Ti3VSb2(PO4)6 (space group R3); r2SCAN+U; magnetic moment per formula unit: 1.00 μB
KSr3N8 (space group P4/nmm); r2SCAN+rVV10; total magnetic moment: 0.00 μB per formula unit
Mn2FePt9 (space group P-3m1); rVV10 (remark: another spin order may be lower); magnetic moment per formula unit: 13.02 μB
La3Si6N11 (space group P4bm); r2SCAN meta-GGA; net magnetic moment: 0.00 μB/formula unit
Cu1 O56 P16 W7 (space group P-1); r2SCAN+U (remark: the magnetic order is undecided); net moment: 7.00 μB per formula unit
Cd1 F6 Ir1 (space group R-3); optB86b-vdW; net magnetic moment: 1.00 μB per formula unit
Au1 C3 Cd1 N3 (space group P2_1/m); r2SCAN meta-GGA; magnetic moment per formula unit: 0.00 μB
N4 Sc3 V1 (space group P2/c); r2SCAN meta-GGA; magnetic moment per formula unit: 0.00 μB
Mn5 Ru1 (space group Cmmm); r2SCAN meta-GGA; net moment per formula unit: 0.00 μB
Ni2In-type strontium fluoride; r2SCAN+rVV10; total magnetic moment: 0.00 μB/formula unit
Co2 In6 Mn3 Rb1 (space group P6/mmm); r2SCAN meta-GGA; magnetic moment: 0.00 μB/formula unit
SrRh5As2 (space group Immm); r2SCAN meta-GGA; magnetic moment: 0.00 μB per formula unit